RbGeCl3 in P21/m; r2SCAN+rVV10; net moment 0.00 μB per formula unit
CoPd₃ in I4/mmm; r2SCAN; net moment 2.94 μB per formula unit